First-principles data

When CeRhAs (No. 62) is calculated with PBE+D3, the unit cell volume (Z = 4) is 228.1 Å³ and the volume per atom is 19.01 Å³.
When InGaAlSb3 (Cm) is calculated with r²SCAN, the unit cell volume is 372.3 Å³ and the number of atoms in the cell is 12.
When SbInS3 (P21/m) is calculated with DFT-LDA, the unit cell volume is 231.5 Å³, the number of formula units Z is 2 and the volume per atom is 23.15 Å³.
When Sn2As2Se5 (No. 156) is calculated with rev-vdW-DF2, the unit cell volume (Z = 1) is 224.6 Å³ and the volume per atom is 24.96 Å³.
When chalcopyrite silver gallium sulfide is calculated with HSE, the unit cell volume (Z = 4) is 347.6 Å³.
We ran optB88-vdW on W2IrPt (No. 65) and found that its unit cell volume (8 atoms) is 122.8 Å³.
When O3-sodium chromite (No. 166) is calculated with GGA-PBE, the unit cell volume (hexagonal axes, 12 atoms) is 126.4 Å³.
When C18F12 (C2/c) is calculated with rVV10, the unit cell volume is 1427 Å³, the number of atoms in the cell is 120 and the volume per atom is 11.89 Å³.